Calculated properties

| Formula | Symmetry | Theory | Result |
|---|---|---|---|
| zinc-blende ZnSe | F-43m | MACE-MPA-0+D3(BJ) (machine-learned potential) | unit cell volume (Z = 4) 182.6 Å³; volume per atom 22.83 Å³ |
| Lu6TeSSe | Cm | PET-OMat-S (machine-learned potential) | cell volume V 454.0 Å³; number of formula units Z 2 |
| TaZnGaSi | I-4m2 | rMS-RPBEl | cell volume (Z = 2) 119.4 Å³; volume per atom 14.92 Å³ |
| SrVN2 | P4/nmm | r²SCAN | volume of the conventional unit cell 111.3 Å³; number of atoms in the cell 8; volume per atom 13.91 Å³ |